At the r2SCAN level, BaSrCa2Pd in P4/mmm, no. 123 shows an energy above hull of 42 meV/atom, a cohesive energy of 2.71 eV/atom, a states at Fermi level of 0.69 per eV per atom, an unenhanced Sommerfeld coefficient of 8.15 mJ/(mol K²) and a density of 3.29 g/cm³.

At the r2SCAN level, TiV2Sn in Ama2, no. 40 shows an energy above hull of 121 meV/atom, a cohesive energy of 4.52 eV/atom, a states at Fermi level of 0.76 per eV per atom, an unenhanced Sommerfeld coefficient of 7.20 mJ/(mol K²), a density of 6.73 g/cm³ and a formation energy with spin-orbit coupling of -0.199 eV/atom.

According to r2SCAN, Ba6Y3Cu9O20 in Pmmm, no. 47 has an energy above hull of 5 meV/atom, a cohesive energy of 5.15 eV/atom, a states at Fermi level of 0.27 per eV per atom, an unenhanced Sommerfeld coefficient of 24.3 mJ/(mol K²) and a density of 6.33 g/cm³.

At the PBEsol+DMFT level, Ba2PtPdPb4 in Amm2 shows an electronic heat capacity coefficient γ of 6.152 mJ/(mol K²).

At the r2SCAN+rVV10 level, a-Si0.7Ge0.3O2 (remark: a learned potential made the glass; the cells have voids) shows a vibrational entropy at 300 K of 1.88 k_B per atom and a zero-point energy of 97.2 meV/atom.

At the r2SCAN+rVV10 level, Pt2S3 in R-3m shows an energy above hull of 77 meV/atom, a cohesive energy of 4.69 eV/atom, a states at Fermi level of 0.21 per eV per atom, an unenhanced Sommerfeld coefficient of 2.45 mJ/(mol K²), a density of 8.97 g/cm³ and a formation energy with spin-orbit coupling of -0.396 eV/atom.

According to r2SCAN, LaW2Ge2C in P4/mmm has an energy above hull of 105 meV/atom, a cohesive energy of 6.21 eV/atom, a states at Fermi level of 0.37 per eV per atom, an unenhanced Sommerfeld coefficient of 5.22 mJ/(mol K²), a density of 10.82 g/cm³ and a formation energy with spin-orbit coupling of -0.327 eV/atom.

At the PBEsol+DMFT level, CaZnTi4O8 in Amm2 shows an electronic heat capacity coefficient γ of 24.33 mJ/(mol K²).